{"formula": "Hf₆InSb", "sg": "Pm3̄, cubic", "case": "spin-orbit: if heavy", "xc": "Eliashberg theory (on r2SCAN's linear response, with PBEsol's spin-orbit correction)", "coherence length without defects in r2SCAN, with any correction for spin-orbit coupling [nm]": 48, "spread of the superconducting gap over the Fermi surface in r2SCAN, with any correction for spin-orbit coupling [%]": 47, "product of λ and the phonons' mean square energy in r2SCAN, with any correction for spin-orbit coupling [meV²]": 99}